Simulation summary

[r2SCAN meta-GGA] La2Ni4Sn3Sb [P-4m2]: La-site Vzz = 2.87 ×10²¹ V/m², quadrupole asymmetry parameter for lanthanum = 0.84, La quadrupolar coupling constant CQ (absolute value) = 14.3 MHz, highest pure quadrupole resonance frequency of lanthanum = 2.83 MHz, Sb-site Vzz = -17.5 ×10²¹ V/m², quadrupole asymmetry parameter for antimony = 0.00
[r2SCAN meta-GGA] tetragonal Ni2CuZn5 [I4/mmm, no. 139]: Ni-site Vzz = -1.20 ×10²¹ V/m², quadrupole asymmetry parameter for nickel = 0.06, Ni quadrupolar coupling constant CQ (absolute value) = 4.69 MHz, highest pure quadrupole resonance frequency of nickel = 2.34 MHz, Cu-site Vzz = 3.11 ×10²¹ V/m², quadrupole asymmetry parameter for copper = 0.00
[r2SCAN meta-GGA] orthorhombic HfFeAl [Imma, no. 74]: Al-site Vzz = 1.30 ×10²¹ V/m², quadrupole asymmetry parameter for aluminum = 0.80, Al quadrupolar coupling constant CQ (absolute value) = 4.62 MHz, highest pure quadrupole resonance frequency of aluminum = 1.26 MHz
[r2SCAN meta-GGA] tetragonal Li2Ag2Au2InAl [P-4m2, no. 115]: Ag-site Vzz = 1.04 ×10²¹ V/m², In-site Vzz = -1.73 ×10²¹ V/m², quadrupole asymmetry parameter for indium = 0.00, In quadrupolar coupling constant CQ (absolute value) = 32.2 MHz, highest pure quadrupole resonance frequency of indium = 5.37 MHz